With HSE06 hybrid DFT, we obtain for Ti4ZnPt (#65) a unit-cell volume (Z = 2) of 191.3 Å³ and a volume per atom of 15.94 Å³. With r2SCAN meta-GGA, we obtain for Mg2Co5AlB2 (#127) a unit-cell volume (20 atoms) of 210.8 Å³. With DFT (PBEsol), we obtain for SrMgAl3 (I-4m2) a unit-cell volume of 230.7 Å³ and a number of formula units Z of 2. Calculations on cubic trisilver phosphate with SevenNet-l3i5 (machine-learned potential) yield a unit-cell volume of 228.7 Å³ and a number of atoms in the cell of 16. Calculations on BaMnSb2 (Imm2) with r2SCAN meta-GGA yield a unit-cell volume (Z = 4) of 499.8 Å³ and a volume per atom of 31.24 Å³. With r2SCAN meta-GGA, we obtain for LuPdGa2 (#63) a unit-cell volume of 281.9 Å³ and a number of formula units Z of 4. With r2SCAN meta-GGA, we obtain for ThMnFe (#74) a unit-cell volume of 220.8 Å³ and a number of atoms in the cell of 12. Calculations on SrNiSiN (#129) with DFT (PBEsol) yield a unit-cell volume (8 atoms) of 121.5 Å³. With MACE-MPA-0 (machine-learned potential), we obtain for Nb3Ru2Mo3 (#71) a unit-cell volume of 258.2 Å³ and a number of atoms in the cell of 16. With DFT (PBEsol), we obtain for Ru4Ir4Co (#139) a unit-cell volume of 239.8 Å³ and a number of atoms in the cell of 18. Calculations on TaNiGe2 (#123) with DFT (PBEsol) yield a unit-cell volume of 57.46 Å³ and a number of formula units Z of 1. Calculations on Mo2SSe2Te (#12) with rVV10 yield a unit-cell volume of 529.7 Å³, a number of formula units Z of 4 and a volume per atom of 22.07 Å³.